Computed values

When InCl (P63/mmc, no. 194) is calculated with hybrid DFT (HSE06), the volume of the conventional unit cell (Z = 2) is 165.2 Å³.
We ran SevenNet-0 (machine-learned potential) on Cd4STe3 (P3m1) and found that its volume of the conventional unit cell (8 atoms) is 270.6 Å³ and its volume per atom is 33.83 Å³.
We ran PET-OMAD-S (machine-learned potential) on ZnHgMgTe3 (Cm, no. 8) and found that its volume of the conventional unit cell (12 atoms) is 382.3 Å³.
We ran r2SCAN+rVV10 on BeBaB2O5 (C2, no. 5) and found that its volume of the conventional unit cell is 208.1 Å³ and its number of atoms in the cell is 18.
When SnTiSr2O6 (P4/mmm, no. 123) is calculated with DFT (r2SCAN), the volume of the conventional unit cell (10 atoms) is 127.2 Å³.
We ran DFT (r2SCAN) on Bi31NiO32Se16 (P4mm) and found that its volume of the conventional unit cell is 1485 Å³ and its number of formula units Z is 1.
We ran MACE-MPA-0+D3(BJ) (machine-learned potential) on AlGa3O6 (Cm) and found that its volume of the conventional unit cell is 206.8 Å³ and its number of atoms in the cell is 20.
When InNaSe2 (R-3m, no. 166) is calculated with DFT (LDA), the volume of the conventional unit cell (hexagonal axes, 12 atoms) is 273.8 Å³ and the volume per atom is 22.82 Å³.
When Mo3WS4Se4 (Pm, no. 6) is calculated with PBE+D3(BJ), the volume of the conventional unit cell is 223.2 Å³, the number of formula units Z is 1 and the volume per atom is 18.60 Å³.
When Be3Fe (Pm-3m, no. 221) is calculated with DFT (r2SCAN), the volume of the conventional unit cell (Z = 1) is 34.12 Å³.
We ran DFT (r2SCAN) on TiNiAl6 (C2) and found that its volume of the conventional unit cell (48 atoms) is 708.1 Å³.
When Na2MoF6 (P-31m) is calculated with r2SCAN+U, the volume of the conventional unit cell is 120.9 Å³ and the number of formula units Z is 1.